## B1 LiCl
DFT-r2SCAN results
volume of the unit cell (8 atoms): 133.6 Å³

## BiAg2AsO6 (C2, No. 5)
GAM results
volume of the conventional unit cell (Z = 2): 295.4 Å³

## CuCoErB2 (I-4m2, No. 119)
DFT-PBEsol results
unit cell volume: 109.8 Å³
number of atoms in the cell: 10

## ordered Al0.75In0.25As (P-43m, No. 215)
DFT-r2SCAN results
unit cell volume: 193.0 Å³
number of atoms in the cell: 8

## Be2Cu3Y (P6/mmm, No. 191)
DFT-r2SCAN results
unit cell volume: 79.62 Å³
number of formula units Z: 1

## Pt2TaSSe5 (P3m1, No. 156)
BEEF-vdW results
remark: doubtful: it relaxed to a cell whose proportions differ from the given one's by over 8%
unit cell volume (Z = 1): 218.7 Å³

## YKS2 (R-3m, No. 166)
PET-OMat-S (machine-learned potential) results
conventional cell volume (hexagonal axes): 314.2 Å³
number of formula units Z: 3

## ZnLiI5 (P1, No. 1)
DFT-r2SCAN results
cell volume (7 atoms): 276.8 Å³
volume per atom: 39.55 Å³

## HgPm4Se3 (I4/mmm, No. 139)
DFT-PBEsol results
conventional cell volume: 416.2 Å³
number of formula units Z: 2
volume per atom: 26.01 Å³

## MnTe2 (Pa-3, No. 205)
DFT (LDA) results
remark: doubtful
conventional cell volume (Z = 4): 240.0 Å³

## Ga2In3PAs4 (Cm, No. 8)
SCAN+rVV10 results
volume of the unit cell (20 atoms): 504.3 Å³
volume per atom: 25.21 Å³

## PdWGe2 (P21, No. 4)
DFT (LDA) results
cell volume: 120.3 Å³
number of atoms in the cell: 8